TiWN$_3$ (Cm, #8)
functional: DFT (r2SCAN)
unit cell volume: 895.5 Å³
number of atoms in the cell: 90